{"compound": "Ti₅RhIr₆", "space_group": "Immm, No. 71", "method": "DFT (r2SCAN)", "distance to the convex hull [meV atom⁻¹]": 12, "cohesive energy [eV/atom]": 6.87, "density of states at the Fermi energy [per eV per atom]": 0.46, "γ_band [mJ/(mol K²)]": 13.0, "crystal density [g cm⁻³]": 14.08, "ΔEf with SOC [eV/atom]": -0.894}
{"compound": "delafossite LaCuO2", "space_group": "R-3m", "method": "DFT (r2SCAN)", "vib. entropy (50 K) [J/(mol K)]": 13.6, "vib. entropy (100 K) [J/(mol K)]": 37.6, "vib. entropy (200 K) [J/(mol K)]": 79.6, "vib. entropy (298 K) [J/(mol K)]": 110.8, "vib. entropy (600 K) [J/(mol K)]": 174.0, "vib. entropy (1000 K) [J/(mol K)]": 223.2}
{"compound": "In2Sn", "space_group": "C2/m", "method": "DFT (r2SCAN)", "cohesive energy [eV/atom]": 2.64, "density of states at the Fermi energy [per eV per atom]": 0.44, "γ_band [mJ/(mol K²)]": 3.12, "crystal density [g cm⁻³]": 7.05, "ΔEf with SOC [eV/atom]": 0.048}
{"compound": "Nb2Ga", "space_group": "I4/mmm", "method": "PBEsol+DMFT", "Sommerfeld coefficient [mJ/(mol K²)]": 8.739}